First-principles data

Compound; Symmetry; System; Functional; Remark; Phonon-limited in-plane resistivity ρab at 300 K [uOhm cm]; ρph(300 K) along c [uOhm cm]; Electron-phonon interaction constant lambda; Average distance an electron travels between collisions at 300 K [nm]
Sc2HfAlC; P4/mmm; -; r2SCAN; -; 25.35; 20.37; 0.204; 9.135
Ni-Al compound NiAl₂; P-3m1, #164; -; r2SCAN; -; 6.514; 6.312; 0.250; 16.39
Ru-Co-Ni-Al compound RuCoNiAl₃; P4mm, #99; +2% biaxial strain in the (001) plane; r2SCAN; -; 9.356; 9.797; 0.149; 22.47
zirconium tungsten silicide (ZrWSi); P-62m, #189; -; PBEsol; doubtful; 222.5; 67.48; 1.157; 1.435
Nb-Ru-Al compound NbRuAl₂; P4/mmm, #123; -; r2SCAN; -; 16.86; 17.24; 0.468; 6.839
Ru2IrNi2Al5; P4mm; -; r2SCAN; -; 8.597; 17.37; 0.227; 15.63
Ta₆CN₅; R32, #155; -; r2SCAN; -; 21.76; 69.38; 0.281; 6.225
RhSrGeSi₂; I4mm, #107; -; r2SCAN; -; 38.75; 33.72; 0.581; 5.728
ordered Hf₀.₅Ti₀.₅Ru; P4/mmm, #123; -; r2SCAN; -; 6.031; 5.887; 0.130; 38.09
Ru-Ir compound Ru₇Ir; P-6m2, #187; -; r2SCAN; -; 7.477; 8.147; 0.447; 7.674
PtPdNi2Si2; P4mm; -; r2SCAN; -; 10.14; 12.86; 0.125; 26.15
Hf-Cu-Al compound HfCuAl₅; P4/mmm, #123; -; r2SCAN; -; 21.30; 25.30; 0.746; 5.678
Y-Rh-Ga compound YRh₂Ga₃; P6/mmm, #191; -; r2SCAN; -; 53.81; 20.02; 0.779; 5.351
molybdenum vanadium carbide (MoVC₂); P6₃/mmc, #194; -; r2SCAN; -; 45.40; 75.30; 0.877; 1.811
Nb-Ta-Mo compound Nb₃Ta₂Mo₂; R-3m, #166; on the lattice of Nb3W2Mo2; r2SCAN; -; 12.99; 14.16; 0.621; 5.766
Ti-W-Al compound Ti₃W₂Al; P4/mmm, #123; -; r2SCAN; -; 20.07; 153.3; 0.686; 3.376
Nb4C3; I4/mmm; on the lattice of W4C3; r2SCAN; -; 26.13; 62.24; 0.602; 5.228
TiTaSi₂C₄; P3m1, #156; -; r2SCAN; doubtful; 140.9; 396.7; 0.692; 1.831